formula & space group & functional & principal component of the electric field gradient at the tantalum site [×10²¹ V/m²] & EFG asymmetry parameter η at the Ta site & unsigned quadrupole coupling constant (QCC) of Ta [MHz] & max. NQR freq. (Ta) [MHz] & principal component of the electric field gradient at the niobium site [×10²¹ V/m²] & EFG asymmetry parameter η at the Nb site \\
\hline
Ta$_2$NbGa & P4/mmm & r2SCAN & -4.40 & 0.00 & 337 & 72.3 & 5.37 & 0.00 \\